formula  symmetry  theory  SC transition temperature (mu star = 0.10) [K]  SC transition temperature (mu star = 0.16) [K]
Sc<sub>5</sub>SiS<sub>4</sub>  I4/m, no. 87  DFT-r2SCAN  0.53  0.00